Computed values

crystal; symmetry; theory; remark; highest phonon wavenumber at q = 0 (without LO–TO splitting) [cm^-1]
Ag3 F8 Mn1; C222; r²SCAN+U; "has imaginary modes; without LO-TO splitting"; 628
Ba1 Ca1 H1 P1; P6₃mc; PET-OMat-S+D3(BJ) (machine-learned potential); without LO-TO splitting; 865